r²SCAN+SOC run on Rb2HfCl2I4 [#12] finished: volume of the conventional unit cell (Z = 2) = 695.0 Å³
DFT-PBEsol run on ordered GaP0.5Sb0.5 [#122] finished: volume of the conventional unit cell (16 atoms) = 382.1 Å³, volume per atom = 23.88 Å³
DFT-HSE06 run on rubidium potassium lithium phosphide (RbKLiP) [#186] finished: volume of the conventional unit cell (Z = 2) = 250.1 Å³, volume per atom = 31.26 Å³
DFT-PBEsol run on barium gallate [#9] finished: volume of the conventional unit cell (Z = 4) = 439.8 Å³
HSE12s run on half-Heusler LiInGe finished: volume of the conventional unit cell = 252.3 Å³, number of atoms in the cell = 12
MACE-MPA-0 (machine-learned potential) run on intermetallic Au5Al3 [#123] finished: volume of the conventional unit cell = 134.5 Å³, number of atoms in the cell = 8, volume per atom = 16.81 Å³
DFT-PBEsol run on MgZrF6 [Fm-3m] finished: volume of the conventional unit cell (Z = 4) = 510.0 Å³, volume per atom = 15.94 Å³
DFT-PBEsol run on gold aluminum sulfide (AuAlS3) [#9] finished: volume of the conventional unit cell (20 atoms) = 388.3 Å³, volume per atom = 19.42 Å³
RPBE run on potassium magnesium arsenide (KMgAs) [#129] finished: volume of the conventional unit cell (Z = 2) = 172.7 Å³, volume per atom = 28.78 Å³
PET-OMAD-S (machine-learned potential) run on wurtzite BAs [P63mc] finished: volume of the conventional unit cell = 54.61 Å³, number of formula units Z = 2, volume per atom = 13.65 Å³
DFT-r2SCAN run on intermetallic HfTaAl2 [#123] finished: volume of the conventional unit cell (4 atoms) = 70.00 Å³
DFT-PBEsol run on Cs2N3Cl [#127] finished: volume of the conventional unit cell = 302.9 Å³, number of formula units Z = 2, volume per atom = 25.24 Å³